Ag<sub>5</sub>S [No. 65] | DFT (r2SCAN) | S-site V<sub>zz</sub> -0.81 ×10²¹ V/m² | S-site field-gradient asymmetry parameter 0.50 | modulus of the sulfur nuclear quadrupole coupling e²Qq/h 1.35 MHz | highest S NQR frequency 0.705 MHz
YCu<sub>5</sub>Zn<sub>7</sub> [No. 44] | DFT (r2SCAN) | Y-site V<sub>zz</sub> 3.87 ×10²¹ V/m² | Y-site field-gradient asymmetry parameter 0.10
BaAg<sub>2</sub>ZrF<sub>8</sub> [No. 10] | DFT (r2SCAN) | Ag-site V<sub>zz</sub> 9.85 ×10²¹ V/m² | Ag-site field-gradient asymmetry parameter 0.16 | Ba-site V<sub>zz</sub> -14.8 ×10²¹ V/m² | Ba-site field-gradient asymmetry parameter 0.29 | modulus of the barium nuclear quadrupole coupling e²Qq/h 84.5 MHz | highest Ba NQR frequency 42.8 MHz
Cs<sub>4</sub>CuAuP<sub>2</sub> [No. 12] | r2SCAN+rVV10 | Cs-site V<sub>zz</sub> -7.72 ×10²¹ V/m² | Cs-site field-gradient asymmetry parameter 0.30 | modulus of the cesium nuclear quadrupole coupling e²Qq/h 0.640 MHz | highest Cs NQR frequency 0.136 MHz | Cu-site V<sub>zz</sub> -10.4 ×10²¹ V/m² | Cu-site field-gradient asymmetry parameter 0.14
Rb₃Mg₂USe₆ [C2/m] | r2SCAN+rVV10 | Mg-site V<sub>zz</sub> 0.102 ×10²¹ V/m² | Mg-site field-gradient asymmetry parameter 0.46 | modulus of the magnesium nuclear quadrupole coupling e²Qq/h 0.491 MHz | highest Mg NQR frequency 0.142 MHz
CaIn<sub>8</sub>Bi<sub>6</sub> [No. 148] | r2SCAN+rVV10 | Ca-site V<sub>zz</sub> 0.76 ×10²¹ V/m² | Ca-site field-gradient asymmetry parameter 0.00 | modulus of the calcium nuclear quadrupole coupling e²Qq/h 0.746 MHz | highest Ca NQR frequency 0.160 MHz | Bi-site V<sub>zz</sub> -21.9 ×10²¹ V/m² | Bi-site field-gradient asymmetry parameter 0.31
SrLaAgTeS2 [Cmcm] | r2SCAN+rVV10 | La-site V<sub>zz</sub> 8.20 ×10²¹ V/m² | La-site field-gradient asymmetry parameter 0.61 | modulus of the lanthanum nuclear quadrupole coupling e²Qq/h 40.8 MHz | highest La NQR frequency 8.41 MHz | Te-site V<sub>zz</sub> -12.9 ×10²¹ V/m² | Te-site field-gradient asymmetry parameter 0.50
C<sub>20</sub>H<sub>42</sub>S<sub>2</sub> [No. 2] | r2SCAN+rVV10 | S-site V<sub>zz</sub> -24.0 ×10²¹ V/m² | S-site field-gradient asymmetry parameter 0.65 | modulus of the sulfur nuclear quadrupole coupling e²Qq/h 40.2 MHz | highest S NQR frequency 21.5 MHz
CaCu<sub>9</sub>Cd<sub>2</sub> [No. 127] | DFT (r2SCAN) | Ca-site V<sub>zz</sub> -1.02 ×10²¹ V/m² | Ca-site field-gradient asymmetry parameter 0.00 | modulus of the calcium nuclear quadrupole coupling e²Qq/h 1.00 MHz | highest Ca NQR frequency 0.215 MHz | Cd-site V<sub>zz</sub> 4.33 ×10²¹ V/m² | Cd-site field-gradient asymmetry parameter 1
Y<sub>4</sub>Ge<sub>2</sub>C [No. 64] | DFT (r2SCAN) | Ge-site V<sub>zz</sub> -5.89 ×10²¹ V/m² | Ge-site field-gradient asymmetry parameter 0.26 | modulus of the germanium nuclear quadrupole coupling e²Qq/h 27.9 MHz | highest Ge NQR frequency 4.63 MHz | C-site V<sub>zz</sub> 1.12 ×10²¹ V/m² | C-site field-gradient asymmetry parameter 0.12
Th<sub>3</sub>AuC [No. 63] | DFT (r2SCAN) | C-site V<sub>zz</sub> 0.22 ×10²¹ V/m² | C-site field-gradient asymmetry parameter 0.75
CsErSe₂ [R3̄m] | r2SCAN+rVV10 | Cs-site V<sub>zz</sub> -16.0 ×10²¹ V/m² | Cs-site field-gradient asymmetry parameter 0.00 | modulus of the cesium nuclear quadrupole coupling e²Qq/h 1.33 MHz | highest Cs NQR frequency 0.284 MHz | Se-site V<sub>zz</sub> -0.63 ×10²¹ V/m² | Se-site field-gradient asymmetry parameter 0.00
TiPt12Ga3 [P4/mmm] | DFT (r2SCAN) | Ti-site V<sub>zz</sub> 0.23 ×10²¹ V/m² | Ti-site field-gradient asymmetry parameter 0.00 | modulus of the titanium nuclear quadrupole coupling e²Qq/h 1.39 MHz | highest Ti NQR frequency 0.297 MHz
Y<sub>2</sub>Ag<sub>2</sub>Zn<sub>15</sub> [No. 166] | DFT (r2SCAN) | Y-site V<sub>zz</sub> -0.75 ×10²¹ V/m² | Y-site field-gradient asymmetry parameter 0.00 | Ag-site V<sub>zz</sub> 2.21 ×10²¹ V/m² | Ag-site field-gradient asymmetry parameter 0.00
La<sub>2</sub>Pt<sub>4</sub>In<sub>3</sub>Ge [No. 115] | DFT (r2SCAN) | La-site V<sub>zz</sub> -1.02 ×10²¹ V/m² | modulus of the lanthanum nuclear quadrupole coupling e²Qq/h 5.08 MHz | highest La NQR frequency 0.983 MHz | Ge-site V<sub>zz</sub> -3.20 ×10²¹ V/m² | Ge-site field-gradient asymmetry parameter 0.00
La<sub>2</sub>ZnIn<sub>3</sub> [No. 8] | DFT (r2SCAN) | Zn-site V<sub>zz</sub> 2.05 ×10²¹ V/m² | Zn-site field-gradient asymmetry parameter 0.02 | modulus of the zinc nuclear quadrupole coupling e²Qq/h 6.04 MHz | highest Zn NQR frequency 1.81 MHz
NaPbO(AsO<sub>4</sub>) [No. 15] | DFT (r2SCAN) | Na-site V<sub>zz</sub> 1.43 ×10²¹ V/m² | Na-site field-gradient asymmetry parameter 0.98 | modulus of the sodium nuclear quadrupole coupling e²Qq/h 3.59 MHz | highest Na NQR frequency 2.06 MHz | Pb-site V<sub>zz</sub> -42.5 ×10²¹ V/m² | Pb-site field-gradient asymmetry parameter 0.12
Ta<sub>2</sub>NiS<sub>5</sub> (tantalum nickel sulfide) [No. 63] | r2SCAN+rVV10 | Ni-site V<sub>zz</sub> 3.33 ×10²¹ V/m² | Ni-site field-gradient asymmetry parameter 0.52 | modulus of the nickel nuclear quadrupole coupling e²Qq/h 13.0 MHz | highest Ni NQR frequency 6.80 MHz | Ta-site V<sub>zz</sub> 6.29 ×10²¹ V/m² | Ta-site field-gradient asymmetry parameter 0.67
Y<sub>6</sub>Ge<sub>2</sub>AsS<sub>3</sub> [No. 12] | DFT (r2SCAN) | Ge-site V<sub>zz</sub> 0.76 ×10²¹ V/m² | Ge-site field-gradient asymmetry parameter 0.14 | modulus of the germanium nuclear quadrupole coupling e²Qq/h 3.58 MHz | highest Ge NQR frequency 0.596 MHz | As-site V<sub>zz</sub> 2.09 ×10²¹ V/m² | As-site field-gradient asymmetry parameter 0.48
Ta<sub>2</sub>ReBe<sub>2</sub> [No. 127] | DFT (r2SCAN) | Ta-site V<sub>zz</sub> -1.31 ×10²¹ V/m² | Ta-site field-gradient asymmetry parameter 0.52 | modulus of the tantalum nuclear quadrupole coupling e²Qq/h 100 MHz | highest Ta NQR frequency 20.9 MHz | Re-site V<sub>zz</sub> 26.7 ×10²¹ V/m² | Re-site field-gradient asymmetry parameter 0.00
BaAlSn<sub>3</sub> [No. 107] | DFT (r2SCAN) | Ba-site V<sub>zz</sub> -3.56 ×10²¹ V/m² | Ba-site field-gradient asymmetry parameter 0.00 | modulus of the barium nuclear quadrupole coupling e²Qq/h 20.3 MHz | highest Ba NQR frequency 10.2 MHz | Al-site V<sub>zz</sub> -0.42 ×10²¹ V/m² | Al-site field-gradient asymmetry parameter 0.00
Ti<sub>6</sub>GaSb [No. 38] | DFT (r2SCAN) | Ga-site V<sub>zz</sub> 1.44 ×10²¹ V/m² | Ga-site field-gradient asymmetry parameter 0.74 | modulus of the gallium nuclear quadrupole coupling e²Qq/h 5.96 MHz | highest Ga NQR frequency 3.24 MHz | Sb-site V<sub>zz</sub> 4.31 ×10²¹ V/m² | Sb-site field-gradient asymmetry parameter 0.12
ZnRu<sub>2</sub>O<sub>6</sub> [No. 136] | DFT (r2SCAN) | Zn-site V<sub>zz</sub> -1.28 ×10²¹ V/m² | Zn-site field-gradient asymmetry parameter 0.59 | modulus of the zinc nuclear quadrupole coupling e²Qq/h 3.78 MHz | highest Zn NQR frequency 1.07 MHz | Ru-site V<sub>zz</sub> -2.81 ×10²¹ V/m² | Ru-site field-gradient asymmetry parameter 0.97
C<sub>17</sub>H<sub>15</sub>NS [No. 4] | r2SCAN+rVV10 | N-site V<sub>zz</sub> -8.79 ×10²¹ V/m² | N-site field-gradient asymmetry parameter 0.14 | modulus of the nitrogen nuclear quadrupole coupling e²Qq/h 4.35 MHz | highest N NQR frequency 3.41 MHz | S-site V<sub>zz</sub> 16.7 ×10²¹ V/m² | S-site field-gradient asymmetry parameter 0.64
YAu<sub>4</sub>Bi [No. 216] | DFT (r2SCAN) | Y-site V<sub>zz</sub> 0.00 ×10²¹ V/m² | Bi-site V<sub>zz</sub> 0.00 ×10²¹ V/m²
Cu2GeTe3 [Fdd2] | r2SCAN+rVV10 | Ge-site V<sub>zz</sub> -5.28 ×10²¹ V/m² | Ge-site field-gradient asymmetry parameter 0.80 | modulus of the germanium nuclear quadrupole coupling e²Qq/h 25.0 MHz | highest Ge NQR frequency 3.95 MHz
ordered CaZn<sub>2</sub>In<sub>1.5</sub>Al<sub>0.5</sub> [No. 115] | DFT (r2SCAN) | Ca-site V<sub>zz</sub> 1.14 ×10²¹ V/m² | Ca-site field-gradient asymmetry parameter 0.15 | modulus of the calcium nuclear quadrupole coupling e²Qq/h 1.13 MHz | highest Ca NQR frequency 0.241 MHz | Al-site V<sub>zz</sub> -1.45 ×10²¹ V/m² | Al-site field-gradient asymmetry parameter 0.00
Ag4Au7Ge [P-1] | DFT (r2SCAN) | Ge-site V<sub>zz</sub> 12.1 ×10²¹ V/m² | Ge-site field-gradient asymmetry parameter 0.29 | modulus of the germanium nuclear quadrupole coupling e²Qq/h 57.3 MHz | highest Ge NQR frequency 9.48 MHz
C<sub>11</sub>H<sub>9</sub>ClO<sub>4</sub> [No. 4] | r2SCAN+rVV10 | Cl-site V<sub>zz</sub> 35.2 ×10²¹ V/m² | Cl-site field-gradient asymmetry parameter 0.16 | modulus of the chlorine nuclear quadrupole coupling e²Qq/h 69.4 MHz | highest Cl NQR frequency 34.9 MHz
KCoZnH<sub>6</sub> [No. 149] | DFT (r2SCAN) | K-site V<sub>zz</sub> -2.51 ×10²¹ V/m² | K-site field-gradient asymmetry parameter 0.00 | modulus of the potassium nuclear quadrupole coupling e²Qq/h 3.66 MHz | highest K NQR frequency 1.83 MHz | Co-site V<sub>zz</sub> 2.48 ×10²¹ V/m² | Co-site field-gradient asymmetry parameter 0.00
RbInThCl6 [P-31c] | r2SCAN+rVV10 | Rb-site V<sub>zz</sub> 2.26 ×10²¹ V/m² | Rb-site field-gradient asymmetry parameter 0.00 | modulus of the rubidium nuclear quadrupole coupling e²Qq/h 7.31 MHz | highest Rb NQR frequency 3.65 MHz | In-site V<sub>zz</sub> 2.82 ×10²¹ V/m² | In-site field-gradient asymmetry parameter 0.00
C<sub>6</sub>H<sub>2</sub>CdN<sub>2</sub>O<sub>4</sub> [No. 14] | r2SCAN+rVV10 | Cd-site V<sub>zz</sub> 4.20 ×10²¹ V/m² | Cd-site field-gradient asymmetry parameter 0.72